Calculated properties

## U$_{2}$Nb$_{3}$Ge$_{4}$ (#62)
DFT (r2SCAN) results
total magnetic moment per formula unit: 0.00 μB

## Tl-2234 (#139)
DFT (r2SCAN) results
total magnetic moment: 0.00 μB/formula unit

## C14 VBe$_{2}$
DFT (r2SCAN) results
remark: the magnetic order is undecided
magnetic moment per formula unit: 0.00 μB

## La2SnTe (I41/amd)
DFT (r2SCAN) results
net moment: 0.00 μB/formula unit

## RaSe$_{3}$S$_{4}$ (#143)
r²SCAN+rVV10 results
magnetic moment: 0.00 μB per formula unit

## Sr$_{2}$O(O$_{2}$) (#12)
r²SCAN+rVV10 results
magnetic moment: 0.00 μB/formula unit

## Ni$_{3}$Cu$_{2}$Pt (#12)
AM05 results
remark: another spin order may be lower
net moment per formula unit: 1.54 μB

## In$_{4}$PbBi$_{3}$ (#140)
DFT (r2SCAN) results
magnetic moment: 0.00 μB/formula unit

## raspite (lead tungstate) (#14)
DFT (r2SCAN) results
net moment: 0.00 μB/formula unit

## Li$_{3}$Ga (#225)
DFT (PBEsol) results
magnetic moment: 0.00 μB per formula unit

## Mn$_{5}$SiB$_{2}$ (#140)
r²SCAN+rVV10 results
net moment per formula unit: 9.62 μB

## Mn$_{7}$Co$_{9}$B$_{4}$ (#65)
DFT (r2SCAN) results
total spin moment: 23.57 μB per formula unit

## Rb$_{2}$In$_{2}$HfO$_{6}$ (#12)
DFT (r2SCAN) results
magnetic moment per formula unit: 0.00 μB

## CsZr$_{2}$N$_{3}$ (#164)
DFT (r2SCAN) results
total spin moment per formula unit: 0.00 μB

## Co$_{16}$Si$_{15}$As (#146)
DFT (r2SCAN) results
total magnetic moment: 2.76 μB/formula unit

## CsAu$_{3}$Sn$_{4}$ (#164)
DFT (PBE) results
total spin moment: 0.00 μB per formula unit

## Li2CoBr2Cl2 (Cmmm)
hybrid DFT (HSE06) results
net moment: 0.00 μB/formula unit

## K$_{2}$Li$_{3}$Sb (#156)
DFT (r2SCAN) results
total spin moment: 0.26 μB per formula unit

## Ba$_{2}$AuInO$_{4}$ (#123)
r²SCAN+rVV10 results
total magnetic moment: 0.00 μB per formula unit

## Li$_{2}$IrTeSe$_{5}$ (#14)
hybrid DFT (HSE06) results
magnetic moment: 1.00 μB/formula unit

## InGaSeS (#164)
hybrid DFT (HSE06) results
total magnetic moment: 0.00 μB per formula unit

## stannite-type CFTSe
DFT (r2SCAN) results
total magnetic moment per formula unit: 0.00 μB

## CaAuZn (Pnma)
DFT (r2SCAN) results
total spin moment: 0.00 μB/formula unit

## rocksalt lanthanum phosphide (#225)
DFT (r2SCAN) results
total moment μ$_{tot}$: 0.00 μB per formula unit